{"compound": "ordered Ga0.2Al0.8P", "space_group": "Cmc2_1, No. 36", "method": "r2SCAN", "magnetic moment per atom [μB per atom]": 0.0}
{"compound": "V3Mn2O8", "space_group": "C2/m, No. 12", "method": "r2SCAN", "magnetic moment per atom [μB per atom]": 0.0}
{"compound": "AlPd12Cr3", "space_group": "P4/mmm, No. 123", "method": "r2SCAN", "magnetic moment per atom [μB per atom]": 0.0}
{"compound": "MoPd3", "space_group": "Pm-3m", "method": "mBEEF", "magnetic moment per atom [μB per atom]": 0.0}